[PBEsol+D3(BJ)] KRbMg2Bi2 intermetallic (P4mm) (remark: doubtful: it includes the strain energy of another functional's geometry): energy of mixing from RbMgBi and KMgBi in the P4/nmm structure = 2.834 meV/atom